{"compound": "Hf3Zr2S6Se4", "space_group": "#156", "method": "PET-OMat-S+D3(BJ) (machine-learned potential)", "energy of formation [eV per atom]": -1.55}
{"compound": "Na3Fe(NH3)(CN)5·7H2O", "space_group": "#2", "method": "r²SCAN+rVV10", "electron density of states mass [m_e]": 7.9, "effective density of conduction states at 300 K [per cm³]": 5.6e+20, "distance to the next conduction band [eV]": 0.12, "hole density of states mass [m_e]": 19, "effective density of valence states at 300 K [per cm³]": 2.1e+21, "distance to the next valence band [eV]": 0.00}
{"compound": "MnNiAu", "space_group": "Cmcm", "method": "r²SCAN", "mean Bader basin volume (Mn) [Å³]": 11.1, "mean Bader basin volume (Ni) [Å³]": 11.9, "mean Bader basin volume (Au) [Å³]": 19.4}
{"compound": "WV2S2Se4", "space_group": "#8", "method": "r²SCAN+D3(BJ)", "net moment [μB per atom]": 0.19}
{"compound": "BaHf(BO3)2", "space_group": "#167", "method": "r²SCAN", "energy above hull [meV/atom]": 0.0, "cohesive energy [eV/atom]": 6.99, "density [g/cm³]": 5.53, "formation energy with spin-orbit coupling [eV/atom]": -3.206}
{"compound": "Li8Pb3", "space_group": "#166", "method": "PBEsol+SOC", "electron phonon coupling lambda": 0.34, "three lowest branches share of lambda [%]": 25, "superconducting temperature [K]": 0.00, "superconducting temperature anisotropic [K]": 0.00, "Sommerfeld coefficient with phonon enhancement [mJ/(K² mol of formula units)]": 7.3, "states of both spins at Fermi level [per eV per atom]": 0.21}
{"compound": "SiO2 (100) [I-42d] on a tetragonal InGaAs2 (100) [zincblende (110)] substrate", "method": "r²SCAN+rVV10", "shortest distance across [Å]": 1.85}
{"compound": "Ca12Al14O33", "space_group": "#82", "method": "r²SCAN", "nearest neighbours (Al–O) [Å]": 1.72, "nearest neighbours (Ca–O) [Å]": 2.13}
{"compound": "B2 CoAl", "method": "r²SCAN+rVV10", "calculated band gap [eV]": 0.00, "experimental value": "band gap = 0 eV (metallic, no gap)"}
{"compound": "Ga(SO4)F", "space_group": "#15", "system": "(1 1 -1) facet, top layer O, then S, O and 2 O, from the bulk band edges", "method": "HSE", "surface ionization energy [eV]": 11.51}
{"compound": "Tb2S3", "space_group": "Pnma", "method": "r²SCAN", "electron mass (along b) [m_e]": 0.37, "electron mass (along c) [m_e]": 0.48, "electron mass (along a) [m_e]": 0.57}
{"compound": "KGaGeSe3", "space_group": "#63", "method": "r²SCAN+rVV10", "nearest neighbours (Ga–Se) [Å]": 2.36, "nearest neighbours (Ge–Se) [Å]": 2.80, "nearest neighbours (K–Se) [Å]": 3.33}
{"compound": "Na2RuO3", "space_group": "C2/c", "system": "(010) surface, ending in half a plane of Na2Ru2 over 2 O, from the bulk band edges", "method": "r²SCAN", "surface ionization energy [eV]": 3.47}
{"compound": "ZnGeO3", "space_group": "#62", "method": "GW (G₀W₀@r²SCAN)", "calculated band gap [eV]": 4.45}
{"compound": "non-crystalline Ge–Se–S (42 at.% Ge, 25 at.% Se and 33 at.% S)", "method": "r²SCAN", "remark": "a learned potential made the glass", "static dielectric constant": 13.879}
{"compound": "KTl3Cr2V2Cl10F2", "space_group": "P1", "method": "r²SCAN", "shear modulus [GPa]": 6, "Young's modulus [GPa]": 15}
{"compound": "K2OsBr6", "space_group": "#12", "system": "(0 0 1) facet, slab thickness = 11.9 Å", "method": "HSE12", "calculated band gap [eV]": 1.91}
{"compound": "RbTl2MoCl8", "space_group": "#10", "method": "r²SCAN+U+rVV10", "net moment [μB per atom]": 0.00}
{"compound": "K2Be2Si3O9", "space_group": "#14", "method": "r²SCAN shifted to the HSE06 gap", "refractive index at long wavelengths": 1.54, "electronic permittivity": 2.38, "refractive index at 589 nm": 1.55, "birefringence at long wavelengths": 0.011, "birefringence at 589 nm": 0.011, "Abbe number": 84}
{"compound": "CsAcMnSe3", "space_group": "Cmcm", "method": "r²SCAN+rVV10", "mean electron mass [electron masses]": 3.10}
{"compound": "Heusler Co2TiAl", "space_group": "Fm-3m", "method": "r²SCAN", "rms displacement along one axis at 298 K (Co) [Å]": 0.061, "rms displacement along one axis at 298 K (Ti) [Å]": 0.057, "rms displacement along one axis at 298 K (Al) [Å]": 0.063}
{"compound": "MnIr3Al2", "space_group": "P-3m1", "method": "r²SCAN+rVV10", "density of states within about 0.4 eV of the Fermi level [states/eV per atom]": 0.307, "spin polarisation near the Fermi level [%]": 60.50, "largest spin moment on one atom [μB]": 3.781}
{"compound": "Na5NbO5", "space_group": "#15", "method": "r²SCAN", "hole mass (at 6° from the normal to the bc plane) [m_e]": 4.7, "hole mass (at 6° from c) [m_e]": 21, "hole mass (along b) [m_e]": 41}
{"compound": "Au2AgIn2Sn", "space_group": "#115", "method": "HSE", "volume [Å³ per atom]": 23.3}